DFT results

r²SCAN with HSE06 band edges predicts that a F_O center in Al2Ga2As2O9 in Pbam, no. 55 (2c site (0, 0.5, 0), most favorable growth conditions for this defect) has a midgap formation energy of 0.85 eV.
r²SCAN with HSE06 band edges predicts that a F_O center in GaScMgO4 in Imma, no. 74 (8h position, fractional coordinates 0, 0.01, 0.25, optimal growth conditions for forming this defect) (remark: further charges may be stable) has a midgap formation energy of -0.27 eV.
r²SCAN with HSE06 band edges gives F on S's site in CuNbS3 in Pnma (site 4c at 0.42 0.25 0.67, in the growth that favours it most) (remark: further charges may be stable) a midgap formation energy of 0.91 eV.
r²SCAN with HSE06 band edges gives a C_O center in NaPO3 in P-1, no. 2 (2i site at (0.13, 0.91, 0.24), under the growth conditions most favorable for the defect) a midgap formation energy of 3.76 eV.
r²SCAN+rVV10 with HSE06 band edges predicts that a v_Sn center in ordered Mg0.5Cd0.5SnAs2 in I-4, no. 82 (2d site at (0, 0.5, 0.75), at the chemical potential limit giving the lowest defect formation energy) has a midgap formation energy of 1.83 eV.
r²SCAN+rVV10 with HSE06 band edges predicts that a v_Al center in Al2K3As3 in P21/m, no. 11 (growth conditions giving the lowest defect formation energy) (remark: further charges may be stable) has a midgap formation energy of 1.45 eV.
r²SCAN with HSE06 band edges gives a v_H center in Li4CaB10O20H4 in Pnc2, no. 30 (4c site (0.32, 0.12, 0.36), most favorable growth conditions for this defect) (remark: further charges may be stable) a midgap formation energy of 0.40 eV.
r²SCAN+rVV10 with HSE06 band edges gives a v_In center in luzonite-type In0.25Ga0.75As (growth conditions giving the lowest defect formation energy) (remark: further charges may be stable) a midgap formation energy of 2.72 eV.
r²SCAN+rVV10 with HSE06 band edges predicts that a H_i center in Cd2HgSeS2 in Cmc21, no. 36 (growth conditions giving the lowest defect formation energy) has a midgap formation energy of 1.02 eV.
r²SCAN with HSE06 band edges gives a v_Cd center in CdCN2 in R-3m, no. 166 (chemical potentials set by the host's decomposition products) (remark: further charges may be stable) a midgap formation energy of 1.69 eV.
r²SCAN with HSE06 band edges gives a Nb_W center in kiddcreekite (WSnCu6S8) (growth conditions giving the lowest defect formation energy) a midgap formation energy of 0.40 eV.
r²SCAN with HSE06 band edges gives a Sn_As center in BeAs2 in C2/c, no. 15 (Wyckoff position 8f (0.24, 0.31, 0.25), at the chemical potential limit most favorable to the defect) a midgap formation energy of 1.14 eV.
r²SCAN+rVV10 with HSE06 band edges gives a v_Cd center in ordered Mg0.5Cd0.5Te in Pmc21, no. 26 (growth conditions giving the lowest defect formation energy) (remark: further charges may be stable) a midgap formation energy of 1.39 eV.
r²SCAN with HSE06 band edges predicts that a Co_Sn center in alpha-PbO2-type SnO2 in Pbcn, no. 60 (growth conditions giving the lowest defect formation energy) (remark: further charges may be stable) has a midgap formation energy of 2.02 eV.
r²SCAN with HSE06 band edges gives Se vacancy in Zn4SeS3 in P-43m (in the growth that favours it most) a midgap formation energy of 2.19 eV.
r²SCAN with HSE06 band edges predicts that interstitial S in Zn2SeS in P3m1 (in the growth that favours it most) has a midgap formation energy of 2.16 eV.